First-principles data

[SevenNet-l3i5 (machine-learned potential)] tetragonal intermetallic Pd2AgGa (space group P4/mmm): unit-cell volume (4 atoms) = 63.59 Å³
[WC] antiperovskite Mn3GaC: unit cell volume (5 atoms) = 53.91 Å³
[r2SCAN meta-GGA] Ti5Ta4Nb2 (space group P-1): cell volume = 194.8 Å³, number of formula units Z = 1
[r2SCAN meta-GGA] Ag2MgSiTeSe3 (space group Cm): volume of the conventional unit cell (Z = 2) = 424.8 Å³, volume per atom = 26.55 Å³
[r2SCAN meta-GGA] MnRuAs (space group Pnma): cell volume V (12 atoms) = 180.0 Å³, volume per atom = 15.00 Å³
[HSE06 hybrid DFT] BaBi2HfO6 (space group R3): unit-cell volume (hexagonal axes) = 491.1 Å³, number of atoms in the cell = 30
[r2SCAN+rVV10] monoclinic SbB2O3F3 (space group P21): cell volume = 213.7 Å³, number of atoms in the cell = 18
[r2SCAN meta-GGA] KZrVO5 (space group C2/c): unit cell volume = 478.1 Å³, number of atoms in the cell = 32
[SCAN] rhombohedral KB2BiO6 (space group R-3): unit cell volume (hexagonal axes) = 398.3 Å³, number of formula units Z = 3
[r2SCAN meta-GGA] rutile germanium dioxide (space group P42/mnm): unit cell volume (Z = 2) = 55.86 Å³, volume per atom = 9.310 Å³
[r2SCAN meta-GGA] cubic intermetallic NaMgLaAg (space group F-43m): volume of the conventional unit cell = 431.1 Å³, number of atoms in the cell = 16, volume per atom = 26.94 Å³
[SevenNet-0 (machine-learned potential)] TiZrZn2 (space group P4/mmm): conventional cell volume = 68.29 Å³, number of atoms in the cell = 4
[SevenNet-l3i5+D3(BJ) (machine-learned potential)] GaAlN2 (space group Cm): volume of the unit cell = 174.9 Å³, number of formula units Z = 4
[rev-vdW-DF2] monoclinic aluminum gallium sulfide Al2GaS3 (space group C2/m): unit cell volume = 527.1 Å³, number of atoms in the cell = 24
[r2SCAN+rVV10] wurtzite zinc telluride: cell volume V (Z = 2) = 112.5 Å³
[rev-vdW-DF2] trigonal Hf3TeS5 (space group P31m): unit cell volume (9 atoms) = 215.1 Å³
[DFT (PBEsol)] Sc2GaAl2Sb5 (space group Cm): volume of the unit cell = 623.2 Å³, number of atoms in the cell = 20
[MACE-MPA-0+D3(BJ) (machine-learned potential)] orthorhombic Hg4Cd4Se4Te3S (space group Imm2): unit cell volume = 991.8 Å³, number of atoms in the cell = 32, volume per atom = 31.00 Å³
[HSE06 hybrid DFT] monoclinic intermetallic NbSnPb (space group Cc): cell volume (24 atoms) = 553.4 Å³
[r2SCAN meta-GGA] tetragonal molybdenum borosilicide (Mo5SiB2) (space group I4/mcm): conventional cell volume (Z = 4) = 402.2 Å³, volume per atom = 12.57 Å³
[TM] tetragonal manganese platinum arsenide Mn3PtAs (space group P-4m2) (remark: doubtful: the cell isn't fully relaxed): unit cell volume (Z = 1) = 90.92 Å³, volume per atom = 18.18 Å³
[DFT (PBEsol)] monoclinic Hf2TiMoC2N2 (space group C2): volume of the conventional unit cell (Z = 2) = 174.4 Å³
[DFT-LDA] 2H-CdI2 (space group P-3m1): unit cell volume = 99.94 Å³, number of formula units Z = 1
[DFT (PBEsol)] B2 YRh (space group Pm-3m): conventional cell volume = 38.81 Å³, number of formula units Z = 1
[PET-OMAD-S (machine-learned potential)] NbTi3Si3Ge (space group Pm): cell volume V = 118.9 Å³, number of atoms in the cell = 8
[r2SCAN meta-GGA] tetragonal Mg2Pt2SbTe (space group P-4m2): unit-cell volume (6 atoms) = 126.4 Å³, volume per atom = 21.06 Å³
[DFT-LDA] BaCaBiH (space group P-6m2): volume of the unit cell (Z = 1) = 109.5 Å³
[r2SCAN meta-GGA] Cr (space group Im-3m): volume of the unit cell = 22.42 Å³, number of atoms in the cell = 2
[r2SCAN meta-GGA] RbBa4Sb3O (space group I4/mcm): volume of the conventional unit cell = 1352 Å³, number of atoms in the cell = 36
[r2SCAN meta-GGA] tetragonal zirconium titanium oxide Zr2TiO6 (space group P42/mnm): conventional cell volume = 216.2 Å³, number of formula units Z = 2
[DFT (PBEsol)] orthorhombic W2AlGeB2 (space group Amm2): cell volume = 138.4 Å³, number of formula units Z = 2, volume per atom = 11.53 Å³
[r2SCAN meta-GGA] tetragonal intermetallic Nb5V2 (space group I4/mmm): cell volume (Z = 2) = 233.8 Å³